First-principles data

cristobalite-like germanium(IV) selenide (I-42d) by PET-OMat-S (machine-learned potential) → conventional cell volume 359.4 Å³, number of atoms in the cell 12, volume per atom 29.95 Å³
orthorhombic In4P2BiSb (Pmm2) by revTPSS → cell volume (Z = 1) 248.1 Å³, volume per atom 31.01 Å³
Nb2CuC (P63/mmc) by DFT (PBEsol) → unit-cell volume (Z = 2) 109.4 Å³, volume per atom 13.68 Å³
cubic titanium chromium carbide Ti3CrC4 (Pm-3m) by r2SCAN meta-GGA → cell volume 78.56 Å³, number of formula units Z 1
tetragonal Li7O2Cl3 (I4/mmm) by MACE-MPA-0 (machine-learned potential) → cell volume V (Z = 2) 314.5 Å³
orthorhombic CuSi2P3 (Imm2) by r2SCAN meta-GGA → cell volume 214.2 Å³, number of formula units Z 2
hexagonal tin niobium molybdenum sulfide SnNbMo2S8 (P-6m2) by rev-vdW-DF2 → cell volume 231.1 Å³, number of atoms in the cell 12, volume per atom 19.25 Å³
W4S7Se (P3m1) by PBE+D3(BJ) → conventional cell volume 212.4 Å³, number of atoms in the cell 12
cubic mercury(II) telluride (F-43m) by DFT (PBEsol) → unit cell volume (Z = 4) 276.9 Å³
Ru2AuGa4 (I4/mmm) by r²SCAN+SOC → unit-cell volume 219.8 Å³, number of formula units Z 2
rhombohedral H3SeBr (R3m) by PBEsol+D3 (remark: doubtful: it relaxed to a cell whose proportions differ from the given one's by over 8%) → unit-cell volume (hexagonal axes) 222.0 Å³, number of formula units Z 3
tetragonal lead hafnium titanium oxide Pb3HfTiO7 (I4mm) by DFT (PBEsol) → unit cell volume (24 atoms) 339.2 Å³
spinel cadmium selenochromite (Fd-3m) by revTPSS → volume of the unit cell 1250 Å³, number of formula units Z 8
CdHgS2 (Cm) by Stillinger-Weber (force field) → cell volume V (24 atoms) 599.6 Å³
orthorhombic AlSeCl (Pmmn) by PET-MAD-S 1.6+D3(BJ) (machine-learned potential) → volume of the conventional unit cell (Z = 2) 128.6 Å³
Ag2AuCu5 (Cmmm) by PET-MAD-S 1.6 (machine-learned potential) → cell volume V 220.7 Å³, number of atoms in the cell 16, volume per atom 13.79 Å³
tetragonal CsMg4Bi3 intermetallic (P4/mmm) by PET-MAD-S 1.6 (machine-learned potential) → unit-cell volume 272.4 Å³, number of formula units Z 1, volume per atom 34.05 Å³
Ir3Ge7-type trimolybdenum heptaantimonide by revPBE+D3 → unit cell volume (40 atoms) 848.4 Å³, volume per atom 21.21 Å³
orthorhombic tantalum manganese boride TaMn2B4 (Immm) by r2SCAN meta-GGA → cell volume 123.3 Å³, number of formula units Z 2
monoclinic barium strontium yttrium sulfide BaSrY2S5 (P21/m) by r2SCAN meta-GGA → unit-cell volume (18 atoms) 484.0 Å³, volume per atom 26.89 Å³
HgAsP (R3m) by MACE-MPA-0 (machine-learned potential) (remark: doubtful: it relaxed to a cell whose proportions differ from the given one's by over 8%) → unit cell volume (hexagonal axes) 258.7 Å³, number of formula units Z 3
orthorhombic YSc2Rh3Ni3In3 (Imm2) by HSE06 hybrid DFT → unit cell volume (24 atoms) 394.2 Å³, volume per atom 16.43 Å³
Hg2Nb2O7 (Fd-3m) by r2SCAN meta-GGA → cell volume V 1153 Å³, number of atoms in the cell 88
rhombohedral tin hafnium sulfide SnHfS4 (R3m) by HSE06+D3(BJ) → unit cell volume (hexagonal axes) 381.5 Å³, number of formula units Z 3
trigonal tantalum tungsten germanide TaWGe (P3m1) by PET-OMAD-S (machine-learned potential) → volume of the unit cell (3 atoms) 50.86 Å³, volume per atom 16.95 Å³
Ge3SbTe2 (R3m) by r²SCAN+D4 → volume of the unit cell (hexagonal axes, Z = 6) 1009 Å³
monoclinic Cu2ZrGeO6 (C2/m) by r2SCAN meta-GGA → unit-cell volume (40 atoms) 498.8 Å³
trigonal tungsten tin carbide WSnC2 (P3m1) by PET-OMat-S (machine-learned potential) → unit cell volume (12 atoms) 176.9 Å³
monoclinic calcium platinum gallium germanide Ca2Pt2Ga3Ge (Cm) by r2SCAN meta-GGA → cell volume (16 atoms) 301.8 Å³, volume per atom 18.86 Å³
monoclinic strontium iron iridium oxide Sr6FeIr2O12 (C2/m) by r2SCAN meta-GGA → cell volume 578.8 Å³, number of formula units Z 2, volume per atom 13.78 Å³
chalcopyrite cadmium silicon diphosphide by WC → volume of the conventional unit cell 335.0 Å³, number of atoms in the cell 16
tetragonal MgInZr8Cu2 intermetallic (I4/mmm) by r²SCAN+SOC → unit cell volume 504.3 Å³, number of formula units Z 2